HSE06 predicts that O₆SeY₂ (I4̄2m, No. 121) (in the unit cell of Y₂SO₆) has a calculated E_gap of 5.92 eV.
rev-vdW-DF2 predicts that S₅Se₂Sn₄Te (P3m1, No. 156) has a calculated E_gap of 0.00 eV.
r²SCAN+rVV10 gives LiScSeTe (P3m1, No. 156) a calculated E_gap of 1.30 eV.
r²SCAN predicts that B₄Ca₂NiRh₄ (Fmmm, No. 69) has a calculated E_gap of 0.00 eV.